Within r²SCAN+rVV10, TaV2N in C2/m is found to have a conventional cell volume of 97.93 Å³ and a number of formula units Z of 2.